Compound; Symmetry; Case; Functional; Remark; Result
Al4Au8La; I4/mmm; -; r2SCAN; -; "unscreened plasma energy of free electrons 4.96 eV; least unscreened plasma energy over polarisations 4.56 eV; lowest plasmon 13.24 eV; plasmonic quality −ε1/ε2 at 633 nm 0.74; sunlight absorbed by an opaque piece 31 %; daylight through a 10 nm film 27 %"
BiCuCa; P63/mmc; (10-10) face, outermost layer a half-occupied layer of Ca, subsurface CuBi; r2SCAN+rVV10; -; work function 2.1 eV
Sn3NiSr; I4mm; -; r2SCAN; -; "highest mode slope 7.1 cm-1/GPa; highest mode Gruneisen parameter 2.13; least Gruneisen parameter of modes from 50 cm-1 1.2; bulk modulus 65 GPa"
cubic LiGa(110) covered by rhombohedral PtCoO2(01-12); -; -; r2SCAN+rVV10; -; "work of separation 2.50 J/m²; shortest distance across 1.80 Å; contact potential 0.94 eV"
Zn2HgTe3; Cc; Te_Hg; r2SCAN+rVV10 with HSE06 band edges; -; "unpaired electrons (charge +2) 0.00; unpaired electrons (charge +1) 1; unpaired electrons (charge 0) 0.00; unpaired electrons (charge -1) 1; unpaired electrons (charge -2) 0.00"
CuCo2La4; Cmcm; -; r2SCAN; -; "field gradient Vzz (Co) 3.98 ×10²¹ V/m²; field gradient's asymmetry (Co) 0.28; quadrupole coupling size (Co) 40.4 MHz; highest NQR line (Co) 8.60 MHz; field gradient Vzz (Cu) -1.39 ×10²¹ V/m²; field gradient's asymmetry (Cu) 0.60"
Ta2Ba5O10; Cmc21; -; r2SCAN; -; calculated non-polar reference's band gap 2.98 eV
L21 AlTiPd2; -; -; r2SCAN; -; bulk modulus 172 GPa
Y4Ru2In5; P2/m; -; r2SCAN; -; "shear modulus 21.9 GPa; Young's modulus 58.8 GPa; Poisson ratio 0.34; density 7.08 g/cm³; hydrostatic bulk modulus 56.6 GPa; universal anisotropy index 5.3"
Pb3O4BF; Pbcm; -; r2SCAN+rVV10; -; isochoric specific heat at 298 K 0.246 J/(g K)
InNbWN4; P4/nmm; -; r2SCAN; -; volume 14 Å³/atom
ordered K0.5Li0.5NpCl4; P-1; -; r2SCAN+rVV10; -; volume 29 Å³/atom
MnNiCuIn; F-43m; -; r2SCAN; -; "electrons per atom (filled shells, In 5s) 1.3; band centre from the Fermi level (filled shells, In 5s) -6.75 eV; electrons per atom (filled shells, In 5p) 2.9; band centre from the Fermi level (filled shells, In 5p) -3.57 eV"
CoFe6Ge; R-3m; -; r2SCAN; -; "mean surface energy of the equilibrium shape 2.30 J/m²; flatness of the equilibrium shape 1.01; formation energy of a 5 nm particle 0.132 eV per atom"
Mn2OCl2; Fddd; -; r2SCAN+U; -; magnetic moment 0.0 μB/atom
Hf3S3Se2Te; R3; two-dimensional structure, thickness of 2 layers; rVV10; doubtful; surface ionization energy 5.5 eV